Computed values

Formula  Symmetry  Functional  Unit-cell volume [Å³]  Number of formula units Z  Volume per atom [Å³]
Co2 Cu1 Nb1  Fm-3m, No. 225  AM05  192.2  4  12.01